Computed values

Calculations on LuCu5 (space group F-43m) with r²SCAN yield a unit cell volume (Z = 4) of 329.3 Å³ and a volume per atom of 13.72 Å³.
Calculations on GeSnO3 (space group No. 160) with r²SCAN (remark: doubtful: two programs disagree under PBEsol) yield a unit cell volume (hexagonal axes) of 205.3 Å³ and a number of formula units Z of 3.
With HSE06, we obtain for SnIrFe6 (space group No. 12) a cell volume (16 atoms) of 221.3 Å³.
Calculations on ordered Ta0.75Nb0.25Ni3 (space group No. 71) with PBEsol yield a volume of the unit cell of 380.6 Å³ and a number of atoms in the cell of 32.
With PBEsol, we obtain for Au2USi2 (space group No. 129) (remark: not the ground state) a volume of the unit cell (10 atoms) of 181.7 Å³.
Calculations on BiAgO2 (space group No. 12) with PET-OMat-S (machine-learned potential) yield a unit cell volume of 303.7 Å³, a number of formula units Z of 4 and a volume per atom of 18.98 Å³.
With r2SCAN+U, we obtain for NpLaO4 (space group No. 123) a conventional cell volume of 82.56 Å³, a number of formula units Z of 1 and a volume per atom of 13.76 Å³.
With LDA, we obtain for PbSnO2 (space group No. 8) a cell volume V (Z = 4) of 277.7 Å³ and a volume per atom of 17.35 Å³.
Calculations on Tl2TiF6 (space group P63mc) with r²SCAN yield a unit-cell volume (Z = 2) of 301.7 Å³.
Calculations on NiSbSe4 (space group No. 10) with revPBE yield a conventional cell volume (6 atoms) of 139.0 Å³.
With PBE, we obtain for Ba2TlSbO6 (space group No. 225) a unit cell volume of 618.8 Å³ and a number of atoms in the cell of 40.
Calculations on CoRhV2Ge2 (space group No. 31) with r²SCAN yield a cell volume (Z = 2) of 161.2 Å³ and a volume per atom of 13.44 Å³.
With r2SCAN+rVV10, we obtain for Sn2Zn2Sb3As (space group No. 5) a unit cell volume of 472.2 Å³ and a number of formula units Z of 2.
With r²SCAN, we obtain for TiWNbC3 (space group No. 8) a volume of the unit cell (Z = 2) of 131.4 Å³ and a volume per atom of 10.95 Å³.
Calculations on Pd3ScY6 (space group No. 36) with r²SCAN yield a volume of the conventional unit cell of 1071 Å³, a number of formula units Z of 4 and a volume per atom of 26.77 Å³.
Calculations on ScYAsBi (space group R3m) with HSE06 yield a unit cell volume (hexagonal axes) of 306.8 Å³, a number of formula units Z of 3 and a volume per atom of 25.57 Å³.
With MEAM (force field), we obtain for MnNi (space group No. 166) a cell volume V (hexagonal axes) of 70.16 Å³, a number of formula units Z of 3 and a volume per atom of 11.69 Å³.
Calculations on osmium (Os) (space group No. 194) with MS2 yield a volume of the unit cell of 27.60 Å³ and a number of atoms in the cell of 2.
Calculations on Ga2MgSc3 (space group No. 164) with r²SCAN yield a cell volume V (12 atoms) of 236.3 Å³.
Calculations on Ru2WGe (space group No. 123) with vdW-DF3-opt1 yield a unit cell volume of 56.18 Å³ and a number of formula units Z of 1.
With r²SCAN, we obtain for NbHfO4 (space group No. 113) a cell volume V (12 atoms) of 145.8 Å³.
With r²SCAN, we obtain for ordered Cd0.8Zn0.2Te (space group No. 160) a volume of the unit cell (hexagonal axes) of 1018 Å³ and a number of atoms in the cell of 30.
Calculations on C16H10N4O2 (space group No. 2) with r2SCAN+rVV10 yield a volume of the unit cell of 627.2 Å³ and a number of atoms in the cell of 64.
With WC, we obtain for ordered Mg0.5Cd0.5Te (space group No. 115) a unit cell volume (8 atoms) of 273.4 Å³.